{"formula": "tetragonal Al5Ni2Zr", "sg": "#139", "xc": "r²SCAN", "product of resistivity and electron mean free path along the least favourable axis [×10⁻¹⁶ Ω m²]": 33.3}
{"formula": "monoclinic Ga8Pd2Mg", "sg": "#12", "xc": "r²SCAN", "product of resistivity and electron mean free path along the least favourable axis [×10⁻¹⁶ Ω m²]": 21.9}
{"formula": "tetragonal Zn4Pd5Hf", "sg": "#123", "xc": "r²SCAN", "product of resistivity and electron mean free path along the least favourable axis [×10⁻¹⁶ Ω m²]": 19.1}
{"formula": "LaPdAgSn2", "sg": "I-4m2", "xc": "r²SCAN", "product of resistivity and electron mean free path along the least favourable axis [×10⁻¹⁶ Ω m²]": 19.1}
{"formula": "orthorhombic MgScGe", "sg": "#62", "xc": "r²SCAN", "product of resistivity and electron mean free path along the least favourable axis [×10⁻¹⁶ Ω m²]": 26.5, "charge-current spin polarization Pj [%]": 9}
{"formula": "Ta4FeRh", "sg": "P4/mcc", "xc": "r²SCAN", "product of resistivity and electron mean free path along the least favourable axis [×10⁻¹⁶ Ω m²]": 20.5, "charge-current spin polarization Pj [%]": 19}
{"formula": "monoclinic Ga3Zn2", "sg": "#12", "xc": "r²SCAN", "product of resistivity and electron mean free path along the least favourable axis [×10⁻¹⁶ Ω m²]": 8.06}
{"formula": "MgPd12Al3", "sg": "P4/mmm", "xc": "r²SCAN", "product of resistivity and electron mean free path along the least favourable axis [×10⁻¹⁶ Ω m²]": 12.9}
{"formula": "trigonal AgBa3Te2O9", "sg": "#164", "xc": "r²SCAN", "product of resistivity and electron mean free path along the least favourable axis [×10⁻¹⁶ Ω m²]": 163}
{"formula": "Mg4Pd3Ga", "sg": "P4/mmm", "xc": "r²SCAN", "product of resistivity and electron mean free path along the least favourable axis [×10⁻¹⁶ Ω m²]": 13.7}
{"formula": "LaMgAuAl2", "sg": "Imm2", "xc": "r²SCAN", "product of resistivity and electron mean free path along the least favourable axis [×10⁻¹⁶ Ω m²]": 17.3}
{"formula": "tetragonal Pt3Pd12Ni", "sg": "#123", "xc": "r²SCAN", "product of resistivity and electron mean free path along the least favourable axis [×10⁻¹⁶ Ω m²]": 9.45, "charge-current spin polarization Pj [%]": 7}
{"formula": "rhombohedral GaPtBa2O6", "sg": "#166", "xc": "r²SCAN", "product of resistivity and electron mean free path along the least favourable axis [×10⁻¹⁶ Ω m²]": 76.7, "charge-current spin polarization Pj [%]": -100}
{"formula": "orthorhombic Ni3O5B", "sg": "#55", "xc": "r2SCAN+U", "product of resistivity and electron mean free path along the least favourable axis [×10⁻¹⁶ Ω m²]": 201, "charge-current spin polarization Pj [%]": 100}
{"formula": "monoclinic Al2AgMg2", "sg": "#12", "xc": "r²SCAN", "product of resistivity and electron mean free path along the least favourable axis [×10⁻¹⁶ Ω m²]": 18.4}
{"formula": "HfZr2Pd4P4", "sg": "Pm", "xc": "r²SCAN", "product of resistivity and electron mean free path along the least favourable axis [×10⁻¹⁶ Ω m²]": 184}
{"formula": "Zr3Pt", "sg": "Cmcm", "xc": "r²SCAN", "product of resistivity and electron mean free path along the least favourable axis [×10⁻¹⁶ Ω m²]": 24.8}
{"formula": "monoclinic Cr3Ca8N8", "sg": "#12", "xc": "r²SCAN", "product of resistivity and electron mean free path along the least favourable axis [×10⁻¹⁶ Ω m²]": 140, "charge-current spin polarization Pj [%]": 100}
{"formula": "orthorhombic Pt3Pd3Y2", "sg": "#47", "xc": "r²SCAN", "product of resistivity and electron mean free path along the least favourable axis [×10⁻¹⁶ Ω m²]": 17.8}
{"formula": "monoclinic BiPd4As", "sg": "#11", "xc": "r²SCAN", "product of resistivity and electron mean free path along the least favourable axis [×10⁻¹⁶ Ω m²]": 18.9}
{"formula": "tetragonal Pd2IrSc3", "sg": "#123", "xc": "r²SCAN", "product of resistivity and electron mean free path along the least favourable axis [×10⁻¹⁶ Ω m²]": 12.7}
{"formula": "rhombohedral Au2CuSr", "sg": "#166", "xc": "r²SCAN", "product of resistivity and electron mean free path along the least favourable axis [×10⁻¹⁶ Ω m²]": 44.0}
{"formula": "monoclinic AlAg6", "sg": "#12", "xc": "r²SCAN", "product of resistivity and electron mean free path along the least favourable axis [×10⁻¹⁶ Ω m²]": 12.0}
{"formula": "rhombohedral Sn2Cd2BaNa2", "sg": "#166", "xc": "r²SCAN", "product of resistivity and electron mean free path along the least favourable axis [×10⁻¹⁶ Ω m²]": 145}
{"formula": "La2RuRhB2N2", "sg": "P-4m2", "xc": "r²SCAN", "product of resistivity and electron mean free path along the least favourable axis [×10⁻¹⁶ Ω m²]": 49.7}
{"formula": "rhombohedral ordered Nb3In0.5Ga0.5", "sg": "#148", "xc": "r²SCAN", "product of resistivity and electron mean free path along the least favourable axis [×10⁻¹⁶ Ω m²]": 10.9}
{"formula": "hexagonal In3Sc5", "sg": "#193", "xc": "r²SCAN", "product of resistivity and electron mean free path along the least favourable axis [×10⁻¹⁶ Ω m²]": 29.1}
{"formula": "tetragonal BiIn2IrLa", "sg": "#123", "xc": "r2SCAN+rVV10", "product of resistivity and electron mean free path along the least favourable axis [×10⁻¹⁶ Ω m²]": 19.7}
{"formula": "monoclinic Rh2Mg3Y4", "sg": "#10", "xc": "r²SCAN", "product of resistivity and electron mean free path along the least favourable axis [×10⁻¹⁶ Ω m²]": 21.3}
{"formula": "monoclinic GaNi4Ge3", "sg": "#8", "xc": "r²SCAN", "product of resistivity and electron mean free path along the least favourable axis [×10⁻¹⁶ Ω m²]": 17.5}
{"formula": "tetragonal Ni4MgB4", "sg": "#86", "xc": "r²SCAN", "product of resistivity and electron mean free path along the least favourable axis [×10⁻¹⁶ Ω m²]": 15.2}
{"formula": "Nb3Rh4In", "sg": "Pmma", "xc": "r²SCAN", "product of resistivity and electron mean free path along the least favourable axis [×10⁻¹⁶ Ω m²]": 21.9}